First-principles data

Ti$_3$Ga (I4/mmm) by r2SCAN => interband ε$_2$ at 0.5 eV 56, interband ε$_2$ at 0.75 eV 47, interband ε$_2$ at 1 eV 40, interband ε$_2$ at 1.25 eV 33, interband ε$_2$ at 1.5 eV 26, interband ε$_2$ at 2 eV 26
Zr$_6$NiP$_2$ (P$\bar{6}$2m) by r2SCAN => interband ε$_2$ at 0.5 eV 71, interband ε$_2$ at 0.75 eV 38, interband ε$_2$ at 1 eV 34, interband ε$_2$ at 1.25 eV 35, interband ε$_2$ at 1.5 eV 31, interband ε$_2$ at 2 eV 21